Q: What does SevenNet-0 (machine-learned potential) give for LiCaCO3F (space group P-6m2) (remark: without LO-TO splitting)?
A: The highest optical phonon frequency at Γ is 1383 cm-1.

Q: What does r2SCAN meta-GGA give for ZnO (space group P63mc) (remark: without LO-TO splitting)?
A: The highest optical phonon frequency at Γ is 559 cm-1.

Task: estimate the HSE06 hybrid DFT result for MgGa5 (space group P-62m) (remark: without LO-TO splitting).
Answer: highest optical phonon frequency at Γ 200 cm-1

Task: estimate the MACE-MPA-0 (machine-learned potential) result for PbGe9 (space group I-4m2) (remark: without LO-TO splitting).
Answer: highest optical phonon frequency at Γ 263 cm-1

Task: estimate the r2SCAN meta-GGA result for RhPt5 (space group C2/m) (+3.6% strain along [100], no Poisson relaxation) (remark: without LO-TO splitting).
Answer: highest optical phonon frequency at Γ 186 cm-1

Task: estimate the SevenNet-l3i5 (machine-learned potential) result for Y4CoCuPd (space group P2/m) (remark: without LO-TO splitting).
Answer: highest optical phonon frequency at Γ 181 cm-1

Task: estimate the r2SCAN meta-GGA result for BaCu2O3 (space group Cmmm) (remark: without LO-TO splitting).
Answer: highest optical phonon frequency at Γ 593 cm-1

Task: estimate the r2SCAN meta-GGA result for ordered Hf0.5Zr0.5RhSb (space group R3m) (remark: without LO-TO splitting).
Answer: highest optical phonon frequency at Γ 216 cm-1

Q: What does r²SCAN+U give for BiCrSbO6 (space group P42nm) (remark: without LO-TO splitting)?
A: The highest optical phonon frequency at Γ is 716 cm-1.

Task: estimate the DFT (PBEsol) result for Sc2SiGeO7 (space group Cm) (under biaxial strain of -2.25% in the (001) plane, other dimensions fixed) (remark: without LO-TO splitting).
Answer: highest optical phonon frequency at Γ 1090 cm-1

Task: estimate the r²SCAN+U result for LiMnVO4 (space group Cmcm) (remark: without LO-TO splitting).
Answer: highest optical phonon frequency at Γ 873 cm-1

Q: What does r2SCAN meta-GGA give for Ba3Y (space group P-6m2) (remark: without LO-TO splitting)?
A: The highest optical phonon frequency at Γ is 102 cm-1.